DFT results

Mg3RuI8 (P63mc), Li on Mg's site; the study of a defect (r2SCAN+rVV10, along one configuration coordinate); room-temperature width of the acceptor's emission band: 0.19 eV
MgCdBe2S4 (Pc), P on S's site; the study of a defect (r2SCAN, along one configuration coordinate); room-temperature width of the acceptor's emission band: 0.43 eV; defect's Huang-Rhys factor: 11.1